Computed values

PET-MAD, harmonic, at constant volume, on a structure that the potential relaxed and DFT didn't predicts that CoSc2VN4 (P21/c) has a MLIP harmonic CV(298 K) of 148.0 J/(mol K). PBEsol+DMFT gives TiNb2Pt (P42/mmc) an electronic specific-heat coefficient γ of 7.472 mJ/(mol K²). r2SCAN gives CCrFe₂Ga (P4/mmm, tetragonal) a ΔE_hull of 141 meV atom⁻¹, an E_coh of 4.61 eV per atom, a density of states at the Fermi level of 0.58 per eV per atom, a γ_bare of 6.85 mJ/(mol K²) and a D_calc of 7.24 g/cm³. r2SCAN predicts that Fe3PdAs8 (P2/m) has a ΔE_hull of 8 meV atom⁻¹, an E_coh of 3.60 eV per atom, a density of states at the Fermi level of 0.22 per eV per atom, a γ_bare of 6.2 mJ/(mol K²) and a D_calc of 7.50 g/cm³. r2SCAN predicts that Ag₂CaSe₄Sn (Imma, orthorhombic) has a ΔE_hull of 86 meV atom⁻¹, an E_coh of 3.36 eV per atom, a density of states at the Fermi level of 0.41 per eV per atom, a γ_bare of 7.68 mJ/(mol K²), a D_calc of 6.12 g/cm³ and a formation energy per atom including spin-orbit coupling of -0.711 eV per atom. r2SCAN gives IrNi₂Sr (R3̄m, rhombohedral) a ΔE_hull of 23 meV atom⁻¹, an E_coh of 4.71 eV per atom, a density of states at the Fermi level of 1.25 per eV per atom, a γ_bare of 11.84 mJ/(mol K²), a D_calc of 8.51 g/cm³ and a formation energy per atom including spin-orbit coupling of -0.160 eV per atom. r2SCAN gives Al₆GeRu₅ (Immm, orthorhombic) a ΔE_hull of 62 meV atom⁻¹, an E_coh of 5.38 eV per atom, a density of states at the Fermi level of 0.19 per eV per atom, a γ_bare of 5.3 mJ/(mol K²) and a D_calc of 7.57 g/cm³. PBEsol+DMFT gives the (001) surface of RhGa4 (P-421c) (9.7 Å film) an electronic specific-heat coefficient γ of 2.980 mJ/(mol K²). r2SCAN gives S₅SnTb₂ (Pbam, orthorhombic) a constant-volume heat capacity at 50 K of 48.0 J/(mol K), a constant-volume heat capacity at 100 K of 111.2 J/(mol K), a constant-volume heat capacity at 200 K of 166.4 J/(mol K), a constant-volume heat capacity at 298 K of 183.2 J/(mol K), a constant-volume heat capacity at 600 K of 195.2 J/(mol K) and a constant-volume heat capacity at 1000 K of 198.4 J/(mol K). r2SCAN predicts that TaNb4Sb4 (I4/m) has a ΔE_hull of 0.0 meV atom⁻¹, an E_coh of 5.23 eV per atom, a density of states at the Fermi level of 0.43 per eV per atom, a γ_bare of 9.18 mJ/(mol K²), a D_calc of 8.98 g/cm³ and a formation energy per atom including spin-orbit coupling of -0.355 eV per atom. r2SCAN gives Ca2LaSiN (P4/mmm) a ΔE_hull of 0.0 meV atom⁻¹, an E_coh of 4.48 eV per atom, a density of states at the Fermi level of 0.02 per eV per atom, a γ_bare of 0.30 mJ/(mol K²) and a D_calc of 3.77 g/cm³. r2SCAN gives Al₃CrV₁₂ (Pmmm, orthorhombic) a ΔE_hull of 78 meV atom⁻¹, an E_coh of 4.53 eV per atom, a density of states at the Fermi level of 0.79 per eV per atom, a γ_bare of 29.6 mJ/(mol K²) and a D_calc of 5.70 g/cm³.